Within r2SCAN+rVV10, monoclinic Ag$_{2}$HgIBr$_{3}$ (space group Cm) is found to have an energy above the ground-state hull of 21 meV per atom, a cohesion energy of 2.27 eV/atom, a density ρ of 6.59 g/cm^3 and an energy of formation including the spin-orbit interaction of -0.408 eV/atom.